{"formula": "monoclinic TiV3O9", "sg": "Cc", "xc": "r2SCAN+U and HSE06", "elastic constant (C44) [GPa]": 19.3, "elastic constant (C55) [GPa]": 41.5, "elastic constant (C66) [GPa]": 40.3, "elastic constant (C15) [GPa]": -8.3, "elastic constant (C25) [GPa]": 5.0, "elastic constant (C35) [GPa]": 10.9}
{"formula": "triclinic C22H30MgO10", "sg": "P-1", "xc": "r2SCAN+rVV10 shifted to the HSE06 gap", "refractive index at long wavelengths": 1.65, "electronic permittivity": 2.72, "refractive index at 589 nm": 1.68, "birefringence at long wavelengths": 0.196, "birefringence at 589 nm": 0.222, "Abbe number": 29}
{"formula": "non-crystalline La0.52Nb0.48O1.98", "xc": "r2SCAN+rVV10", "remark": "a learned potential made the glass", "harmonic heat capacity (100 K) [J/(g K)]": 0.183, "harmonic heat capacity (150 K) [J/(g K)]": 0.262, "harmonic heat capacity (200 K) [J/(g K)]": 0.320, "harmonic heat capacity (250 K) [J/(g K)]": 0.362, "harmonic heat capacity (300 K) [J/(g K)]": 0.392, "harmonic heat capacity (400 K) [J/(g K)]": 0.431}
{"formula": "triclinic MgTi2Si4O12", "sg": "P1", "xc": "r2SCAN+U", "electron mass (along b) [m_e]": 12}